## tetragonal LaY4Ag5 (No. 123)
r2SCAN results
remark: metallic, and in good metals electrons carry most of the heat
bulk over shear modulus: 2.49
longitudinal sound speed: 3.87 km/s
transverse sound speed: 1.98 km/s
mean sound speed: 2.22 km/s
Debye temperature: 227 K
minimum lattice thermal conductivity: 0.52 W/(m K)

## monoclinic RbPb2PuBr8 (No. 10)
r²SCAN+U results
energy above hull: 46 meV/atom
density: 4.93 g/cm³

## tetragonal Y2SnSi2 (No. 127)
r2SCAN results
electrons per atom (filled shells, Si 3p): 2.9
band centre from the Fermi level (filled shells, Si 3p): -3.35 eV

## monoclinic SrCuF5 (No. 15)
r2SCAN results
net moment: 0.0 μB per atom

## monoclinic C6H6CuN2O4 (No. 15)
r²SCAN+rVV10 results
mean Bader charge (Cu): 1.23 e
mean Bader charge (C): 0.94 e
mean Bader charge (O): -1.25 e
mean Bader charge (N): -1.32 e
mean Bader charge (H): 0.13 e

## Sn on ZnTe(110)
r²SCAN with HSE06 band edges results
remark: this method failed a lab check: a barrier's change between two contacts on one III–V crystal; this method failed a lab check: a barrier's change between two nitrides or other such compounds on Si or Ge
electron barrier: 1.13 eV
hole barrier: 0.83 eV

## orthorhombic MgV4O10 (No. 38)
r²SCAN+U results
hole mass (along b): 4.2 m_e

## tetragonal LaRuPN (No. 129)
r2SCAN results
states at the Fermi level: 0.30 per eV per atom